Calculated properties

Formula  Space group  System  Theory  Result
Sr3ScAl2O8 (strontium scandium aluminum oxide)  C2/c  -  r2SCAN meta-GGA  magnetisation 0.060 T
Hf-Ga compound HfGa  Pbcm  (110) slab  r2SCAN meta-GGA  surface energy 1.8 J/m²
YAuPb  F-43m  197Au Mössbauer spectrum  r2SCAN meta-GGA  quadrupole splitting (Au) 0.00 mm/s
Mg-Ru-Rh-Sn compound Mg3Ru2RhSn3  P-62m  -  r2SCAN meta-GGA  interband ε2 (3 eV) 11; interband ε2 (5 eV) 12